Simulation summary

TiZr2O4 (Fmmm, orthorhombic) | SevenNet-l3i5 (machine-learned potential) | ΔE_mix vs. I4/mmm Ti3O4 and I4/mmm Zr3O4: 2.896 meV/atom